| crystal | symmetry | case | experimental value | method | result |
|---|---|---|---|---|---|
| MnPtO4 | P2/m | - | - | r²SCAN | mass density 8.71 g cm⁻³; decomposition energy (negative if stable) 24 meV per atom; crystal binding energy relative to isolated atoms 4.67 eV atom⁻¹ |
| sphalerite (ZnS) | - | at 3 GPa | ZnS (zincblende, F-43m) at ambient pressure: hole mass = 0.59 m_e (300 K) | AM05 | reciprocal of the direction-averaged inverse hole effective mass 0.377 m0 |
| Al1 B1 Be1 | F-43m | - | - | GGA-PBEsol | mass density 2.58 g cm⁻³; density of states at the Fermi level 0.04 per eV per atom |
| Hf1 N1 Nb1 | P3m1 | - | - | r²SCAN | atomic volume 14.5 Å³/atom |